{"formula": "Ba2Ni2Al", "sg": "C2/c", "xc": "r2SCAN meta-GGA", "E_hull [meV per atom]": 229, "crystal binding energy relative to isolated atoms [eV per atom]": 3.47, "DOS at E_F [per eV per atom]": 0.55, "unenhanced Sommerfeld coefficient γ [mJ/(mol K²)]": 6.55, "ρ [g cm⁻³]": 5.32}
{"formula": "B1 Pd1 Rh2 Sc1", "sg": "P4/mmm", "xc": "r2SCAN meta-GGA", "E_hull [meV per atom]": 7, "crystal binding energy relative to isolated atoms [eV per atom]": 5.82, "DOS at E_F [per eV per atom]": 0.04, "unenhanced Sommerfeld coefficient γ [mJ/(mol K²)]": 0.45, "ρ [g cm⁻³]": 8.76}
{"formula": "Ca1 Fe2 P1 Si1", "sg": "I4mm", "xc": "r2SCAN meta-GGA", "E_hull [meV per atom]": 97, "crystal binding energy relative to isolated atoms [eV per atom]": 4.47, "DOS at E_F [per eV per atom]": 0.22, "unenhanced Sommerfeld coefficient γ [mJ/(mol K²)]": 2.55, "ρ [g cm⁻³]": 4.56}
{"formula": "Hf2Ir6B", "sg": "Fm-3m", "xc": "r2SCAN meta-GGA", "E_hull [meV per atom]": 0.0, "crystal binding energy relative to isolated atoms [eV per atom]": 7.77, "DOS at E_F [per eV per atom]": 0.34, "unenhanced Sommerfeld coefficient γ [mJ/(mol K²)]": 7.11, "ρ [g cm⁻³]": 19.39, "SOC-corrected formation energy [eV per atom]": -0.893}
{"formula": "Ga9 Ho3 Pd2", "sg": "Immm", "xc": "r2SCAN meta-GGA", "E_hull [meV per atom]": 0.0, "DOS at E_F [per eV per atom]": 0.17, "unenhanced Sommerfeld coefficient γ [mJ/(mol K²)]": 5.6, "ρ [g cm⁻³]": 8.94}
{"formula": "Al6 Co1 Zn2", "sg": "P-62m", "xc": "r2SCAN meta-GGA", "E_hull [meV per atom]": 75, "crystal binding energy relative to isolated atoms [eV per atom]": 3.34, "DOS at E_F [per eV per atom]": 0.32, "unenhanced Sommerfeld coefficient γ [mJ/(mol K²)]": 6.84, "ρ [g cm⁻³]": 4.41}
{"formula": "Sr3Pd2O5", "sg": "Immm", "xc": "r2SCAN meta-GGA", "E_hull [meV per atom]": 29, "crystal binding energy relative to isolated atoms [eV per atom]": 4.88, "DOS at E_F [per eV per atom]": 0.06, "unenhanced Sommerfeld coefficient γ [mJ/(mol K²)]": 1.4, "ρ [g cm⁻³]": 6.29}
{"formula": "Mg4AuGa", "sg": "P4/mmm", "xc": "r2SCAN meta-GGA", "E_hull [meV per atom]": 81, "crystal binding energy relative to isolated atoms [eV per atom]": 2.45, "DOS at E_F [per eV per atom]": 0.46, "unenhanced Sommerfeld coefficient γ [mJ/(mol K²)]": 6.54, "ρ [g cm⁻³]": 4.57, "SOC-corrected formation energy [eV per atom]": -0.276}
{"formula": "Mg1 Pt4 Ti1 Zn2", "sg": "P4/mmm", "xc": "r2SCAN meta-GGA", "E_hull [meV per atom]": 32, "crystal binding energy relative to isolated atoms [eV per atom]": 4.82, "DOS at E_F [per eV per atom]": 0.34, "unenhanced Sommerfeld coefficient γ [mJ/(mol K²)]": 6.40, "ρ [g cm⁻³]": 13.76, "SOC-corrected formation energy [eV per atom]": -0.781}
{"formula": "Ag3 Ru1 Sc4", "sg": "P4/mmm", "xc": "r2SCAN meta-GGA", "E_hull [meV per atom]": 10, "crystal binding energy relative to isolated atoms [eV per atom]": 4.26, "DOS at E_F [per eV per atom]": 0.64, "unenhanced Sommerfeld coefficient γ [mJ/(mol K²)]": 12.16, "ρ [g cm⁻³]": 6.62}
{"formula": "Ag1 Ga1 Sn1", "sg": "Cm", "xc": "r2SCAN meta-GGA", "E_hull [meV per atom]": 112, "crystal binding energy relative to isolated atoms [eV per atom]": 2.88, "DOS at E_F [per eV per atom]": 0.33, "unenhanced Sommerfeld coefficient γ [mJ/(mol K²)]": 2.34, "ρ [g cm⁻³]": 7.99, "SOC-corrected formation energy [eV per atom]": 0.108}
{"formula": "Ir5 La8 Sr1", "sg": "C2/m", "xc": "r2SCAN meta-GGA", "E_hull [meV per atom]": 15, "crystal binding energy relative to isolated atoms [eV per atom]": 5.59, "DOS at E_F [per eV per atom]": 0.75, "unenhanced Sommerfeld coefficient γ [mJ/(mol K²)]": 24.6, "ρ [g cm⁻³]": 7.58, "SOC-corrected formation energy [eV per atom]": -0.633}
{"formula": "Ca4Pd2Zn3", "sg": "C2/m", "xc": "r2SCAN meta-GGA", "E_hull [meV per atom]": 49, "crystal binding energy relative to isolated atoms [eV per atom]": 2.79, "DOS at E_F [per eV per atom]": 0.53, "unenhanced Sommerfeld coefficient γ [mJ/(mol K²)]": 11.16, "ρ [g cm⁻³]": 4.41}
{"formula": "Al1 Mo2 V5", "sg": "I4/mmm", "xc": "r2SCAN meta-GGA", "E_hull [meV per atom]": 40, "crystal binding energy relative to isolated atoms [eV per atom]": 4.94, "DOS at E_F [per eV per atom]": 0.67, "unenhanced Sommerfeld coefficient γ [mJ/(mol K²)]": 12.72, "ρ [g cm⁻³]": 7.03}
{"formula": "Cs1 O8", "sg": "C2/m", "xc": "r2SCAN meta-GGA", "E_hull [meV per atom]": 0.0, "crystal binding energy relative to isolated atoms [eV per atom]": 2.95, "DOS at E_F [per eV per atom]": 0.46, "unenhanced Sommerfeld coefficient γ [mJ/(mol K²)]": 9.72, "ρ [g cm⁻³]": 2.87}
{"formula": "Mg4 Mn1 Pt15", "sg": "P4/mmm", "xc": "r2SCAN meta-GGA", "E_hull [meV per atom]": 0.0, "crystal binding energy relative to isolated atoms [eV per atom]": 5.37, "DOS at E_F [per eV per atom]": 0.84, "unenhanced Sommerfeld coefficient γ [mJ/(mol K²)]": 39.6, "ρ [g cm⁻³]": 16.92, "SOC-corrected formation energy [eV per atom]": -0.576}
{"formula": "Ag2CuTe2S6", "sg": "C2/m", "xc": "r2SCAN meta-GGA", "E_hull [meV per atom]": 104, "crystal binding energy relative to isolated atoms [eV per atom]": 2.90, "DOS at E_F [per eV per atom]": 0.29, "unenhanced Sommerfeld coefficient γ [mJ/(mol K²)]": 7.6, "ρ [g cm⁻³]": 5.11, "SOC-corrected formation energy [eV per atom]": 0.009}
{"formula": "Co1 Ir1 Ni2", "sg": "I-4m2", "xc": "r2SCAN meta-GGA", "E_hull [meV per atom]": 14, "crystal binding energy relative to isolated atoms [eV per atom]": 5.30, "DOS at E_F [per eV per atom]": 0.83, "unenhanced Sommerfeld coefficient γ [mJ/(mol K²)]": 7.84, "ρ [g cm⁻³]": 12.99, "SOC-corrected formation energy [eV per atom]": -0.012}
{"formula": "Ag4SbSe", "sg": "P4/mmm", "xc": "r2SCAN meta-GGA", "E_hull [meV per atom]": 87, "crystal binding energy relative to isolated atoms [eV per atom]": 2.75, "DOS at E_F [per eV per atom]": 0.17, "unenhanced Sommerfeld coefficient γ [mJ/(mol K²)]": 2.34, "ρ [g cm⁻³]": 7.84, "SOC-corrected formation energy [eV per atom]": 0.009}
{"formula": "Au3 Cr1 Pd6", "sg": "P21/m", "xc": "r2SCAN meta-GGA", "E_hull [meV per atom]": 37, "crystal binding energy relative to isolated atoms [eV per atom]": 3.93, "DOS at E_F [per eV per atom]": 0.88, "unenhanced Sommerfeld coefficient γ [mJ/(mol K²)]": 20.8, "ρ [g cm⁻³]": 13.56, "SOC-corrected formation energy [eV per atom]": -0.100}
{"formula": "Cu2 Mg8 Zn1", "sg": "Immm", "xc": "r2SCAN meta-GGA", "E_hull [meV per atom]": 66, "crystal binding energy relative to isolated atoms [eV per atom]": 2.10, "DOS at E_F [per eV per atom]": 0.26, "unenhanced Sommerfeld coefficient γ [mJ/(mol K²)]": 6.8, "ρ [g cm⁻³]": 3.09}
{"formula": "Au2Sn3", "sg": "C2/m", "xc": "r2SCAN meta-GGA", "E_hull [meV per atom]": 60, "crystal binding energy relative to isolated atoms [eV per atom]": 3.38, "DOS at E_F [per eV per atom]": 0.37, "unenhanced Sommerfeld coefficient γ [mJ/(mol K²)]": 4.40, "ρ [g cm⁻³]": 9.91, "SOC-corrected formation energy [eV per atom]": -0.065}
{"formula": "C3 Co3 Mn4 Y2", "sg": "C2/c", "xc": "r2SCAN meta-GGA", "E_hull [meV per atom]": 190, "crystal binding energy relative to isolated atoms [eV per atom]": 4.98, "DOS at E_F [per eV per atom]": 0.39, "unenhanced Sommerfeld coefficient γ [mJ/(mol K²)]": 10.9, "ρ [g cm⁻³]": 6.78}
{"formula": "Ni1 Rb1 S3 V1", "sg": "P21/m", "xc": "r2SCAN meta-GGA", "E_hull [meV per atom]": 50, "crystal binding energy relative to isolated atoms [eV per atom]": 4.22, "DOS at E_F [per eV per atom]": 0.58, "unenhanced Sommerfeld coefficient γ [mJ/(mol K²)]": 8.16, "ρ [g cm⁻³]": 3.86}